## MnCu4Sn [F-43m]
r2SCAN results
heat of formation: -0.04 eV atom⁻¹

## NaLuBeSe3 [Cmcm]
r2SCAN results
distance to the convex hull: 79 meV per atom
cohesive energy Ec: 4.32 eV atom⁻¹
volumetric mass density: 5.32 g/cm^3